First-principles data

Hf2CrSi2 in C2/m, no spin by vdW-DF → N(E) within ~0.4 eV of E<sub>F</sub> 0.733 states/eV per atom
L12 CrPt<sub>3</sub> by HSE06 hybrid DFT → N(E) within ~0.4 eV of E<sub>F</sub> 0.836 states/eV per atom, DOS spin polarization near E<sub>F</sub> 51.10 %, largest local spin magnetic moment μ<sub>spin</sub> 3.410 μB; vs measured: ordered moment 2.22 μB (for Cr, 300 K, ordered alloy)
diniobium carbide in P-3m1, arsenic-for-niobium substitution, 1 in 18 by r2SCAN meta-GGA → N(E) within ~0.4 eV of E<sub>F</sub> 0.365 states/eV per atom
CsRb<sub>3</sub>K<sub>2</sub>Bi<sub>2</sub> in P3m1, neutral cesium antisite on the potassium site (next to 3 Bi, 3 Cs and 3 Rb), 32-atom cell by DFT (PBEsol) → N(E) within ~0.4 eV of E<sub>F</sub> 0.641 states/eV per atom
Zr<sub>4</sub>Ag<sub>3</sub>Pd<sub>5</sub>Sn<sub>4</sub> in P-43m by DFT (PBEsol) → N(E) within ~0.4 eV of E<sub>F</sub> 0.349 states/eV per atom
Nb<sub>5</sub>Ir<sub>7</sub> in Pmm2, at 12 GPa by DFT-LDA (remark: doubtful: the average over energy may be far from the value at the Fermi level itself, and can even change the other way) → N(E) within ~0.4 eV of E<sub>F</sub> 0.792 states/eV per atom
Sn5Se6 in R-3m by v2-sregTM → N(E) within ~0.4 eV of E<sub>F</sub> 0.433 states/eV per atom
molybdenum mononitride in P3m1, boron-for-nitrogen substitution, 1 in 18 by r2SCAN meta-GGA → N(E) within ~0.4 eV of E<sub>F</sub> 0.509 states/eV per atom
Ca2Ni3AgSb4 in P-4m2, neutral Sb vacancy (site 2 of 3), 30-atom cell by DFT (PBEsol) → N(E) within ~0.4 eV of E<sub>F</sub> 0.525 states/eV per atom
C40 TaSi2 in P6422, Li substituting for Si, 5.56% Li by r2SCAN meta-GGA → N(E) within ~0.4 eV of E<sub>F</sub> 0.259 states/eV per atom
Au<sub>2</sub>InSn<sub>3</sub> in P-6m2, aluminum-for-tin substitution (site 4 of 4), 1 in 18 by r2SCAN+D3(BJ)-ATM (remark: doubtful) → N(E) within ~0.4 eV of E<sub>F</sub> 0.432 states/eV per atom
Ru<sub>2</sub>Ir<sub>9</sub>Co in P4/mmm, +2.4% biaxial strain in the (001) plane, other dimensions held by r2SCAN meta-GGA → N(E) within ~0.4 eV of E<sub>F</sub> 0.914 states/eV per atom, DOS spin polarization near E<sub>F</sub> -3.02 %
La<sub>2</sub>Cu<sub>2</sub>P<sub>3</sub> in P-1, carbon-for-phosphorus substitution (8-fold site), 1 in 12 by DFT (PBEsol) → N(E) within ~0.4 eV of E<sub>F</sub> 0.309 states/eV per atom
HfPt<sub>5</sub>Al in P4/mmm by r2SCAN+rVV10 → N(E) within ~0.4 eV of E<sub>F</sub> 0.322 states/eV per atom
Ta<sub>4</sub>P<sub>4</sub>TeSe<sub>3</sub> in C2 by SG4 → N(E) within ~0.4 eV of E<sub>F</sub> 0.439 states/eV per atom, mixing enthalpy with respect to Immm TaPSe and Immm TaPTe 17.33 meV/atom
RuCu<sub>3</sub>Zn<sub>4</sub> in P4/mmm by OFR2 → N(E) within ~0.4 eV of E<sub>F</sub> 0.370 states/eV per atom
ZrTi<sub>2</sub>PtSi<sub>4</sub> in Pm, silver-for-platinum substitution, 1 in 4 by DFT (PBEsol) → N(E) within ~0.4 eV of E<sub>F</sub> 0.583 states/eV per atom
SnSi<sub>4</sub>C<sub>2</sub>Ge<sub>3</sub> in Cm, neutral carbon self-interstitial, 30-atom cell by HSE12s → N(E) within ~0.4 eV of E<sub>F</sub> 0.106 states/eV per atom
CoAgCu<sub>5</sub> in P1, palladium-for-copper substitution (next to 1 Ag, 1 Co and 10 Cu), 1 in 20 by HISS → N(E) within ~0.4 eV of E<sub>F</sub> 0.220 states/eV per atom, cell spin magnetic moment 0.012 μB, largest local spin magnetic moment μ<sub>spin</sub> 1.991 μB
TiTaC<sub>2</sub> in P4mm by MS2 → N(E) within ~0.4 eV of E<sub>F</sub> 0.276 states/eV per atom
cubic dizirconium carbide by HSE06 hybrid DFT → N(E) within ~0.4 eV of E<sub>F</sub> 0.292 states/eV per atom
BaLaZr2N5 in P4/mmm by r2SCAN meta-GGA → N(E) within ~0.4 eV of E<sub>F</sub> 0.568 states/eV per atom
Au<sub>2</sub>CuIn<sub>2</sub>Sn in P-4m2 by r2SCAN meta-GGA → N(E) within ~0.4 eV of E<sub>F</sub> 0.355 states/eV per atom
Ru<sub>5</sub>NiSi<sub>6</sub> in C2/m, +2% uniaxial strain along [010] by SCAN+rVV10 → N(E) within ~0.4 eV of E<sub>F</sub> 0.406 states/eV per atom
Ta<sub>2</sub>MoN<sub>3</sub> in P-6m2, neutral molybdenum monovacancy, 24-atom cell by BEEF-vdW → N(E) within ~0.4 eV of E<sub>F</sub> 0.326 states/eV per atom
AgCuIn<sub>4</sub> in Cccm by HSE03 (remark: doubtful) → N(E) within ~0.4 eV of E<sub>F</sub> 0.319 states/eV per atom
Y<sub>6</sub>Zn<sub>5</sub>Al in Cmmm by HSE12s → N(E) within ~0.4 eV of E<sub>F</sub> 0.642 states/eV per atom
Ti<sub>4</sub>AgC<sub>3</sub> in P6<sub>3</sub>/mmc, copper-for-silver substitution, 16.7% Cu by r2SCAN+SOC → N(E) within ~0.4 eV of E<sub>F</sub> 0.433 states/eV per atom
CoNi<sub>8</sub>CuSn<sub>2</sub> in P3m1 by DFT (PBEsol) → N(E) within ~0.4 eV of E<sub>F</sub> 1.103 states/eV per atom, DOS spin polarization near E<sub>F</sub> -34.75 %, largest local spin magnetic moment μ<sub>spin</sub> 1.914 μB
FeZrAs<sub>2</sub> in P4/nmm, neutral arsenic self-interstitial, 32-atom cell by HSE06 hybrid DFT → N(E) within ~0.4 eV of E<sub>F</sub> 0.294 states/eV per atom
Ni<sub>2</sub>Se<sub>3</sub> in R-3c, neutral selenium self-interstitial, 30-atom cell by r2SCAN meta-GGA → N(E) within ~0.4 eV of E<sub>F</sub> 0.600 states/eV per atom
Bi<sub>5</sub>S<sub>8</sub> in F-43m by r2SCAN+SOC → N(E) within ~0.4 eV of E<sub>F</sub> 0.294 states/eV per atom